DFT results

We ran DFT (r2SCAN) on SrMg2S3 [P-3m1] (at 300 K) and found that its third- to second-order force ratio F_3/F_2 in percent at classical thermal displacements is 18, its percent 4-phonon contribution to τ⁻¹ of heat-carrying phonons is 12 and its percent of lattice heat conduction due to interband phonon tunneling is 6.